{"compound": "Mg4ScPS4", "space_group": "Cmmm", "method": "DFT-HSE06", "ΔEf [eV atom⁻¹]": -1.6}
{"compound": "Sr2ZrHfO6", "space_group": "P4mm", "method": "DFT-PBEsol", "electron band mass [m₀]": 0.56}
{"compound": "rhombohedral ordered Ga0.5Al0.5N", "space_group": "R3m", "system": "at a pressure of 4.5 GPa", "method": "GLLB-SC", "mh* (harmonic average over directions) [m₀]": 0.582}
{"compound": "monoclinic GaPd2LiO6", "space_group": "C2", "method": "DFT-r2SCAN", "mass per unit volume [g/cm3]": 5.59, "cohesive energy (E_coh) [eV atom⁻¹]": 4.11}